formula, symmetry, method, remark, result
Tb2Pd5Ge2, "C2/m, monoclinic", r2SCAN, -, unit-cell volume (18 atoms) 325.4 Å³
low quartz (silicon dioxide), -, BKS (force field), -, unit-cell volume 114.5 Å³; number of formula units Z 3; volume per atom 12.72 Å³
C6H4O4N4, "P-1, triclinic", HSE06+D3, -, unit cell volume 174.8 Å³; number of formula units Z 1
Ca4AuCu3, "Pmm2, orthorhombic", r2SCAN, -, unit cell volume (8 atoms) 193.2 Å³
C15H13Cl2N3O5, "Cc, monoclinic", r²SCAN+rVV10, -, volume of the conventional unit cell (152 atoms) 1525 Å³
zincblende magnesium selenide, -, r²SCAN+rVV10, -, volume of the unit cell (Z = 4) 208.3 Å³
cubic perovskite lead metastannate, "Pm-3m, cubic", r2SCAN, -, unit cell volume (5 atoms) 67.97 Å³
Sc3TaC3, "R3m, rhombohedral", r²SCAN+rVV10, -, cell volume V (hexagonal axes) 296.9 Å³; number of formula units Z 3
MgNiO2, "I4_1/amd, tetragonal", rigid-ion Morse (force field), not the ground state, unit-cell volume (Z = 4) 149.7 Å³
KCrTe2, R-3m, MACE-MPA-0 (machine-learned potential), -, "unit cell volume (hexagonal axes, Z = 3) 361.8 Å³"
NiMn(CN)4, "Immm, orthorhombic", r2SCAN, -, cell volume (Z = 2) 311.6 Å³
ZrNi2Si2, "Fmmm, orthorhombic", AM05, -, unit-cell volume 267.3 Å³; number of formula units Z 4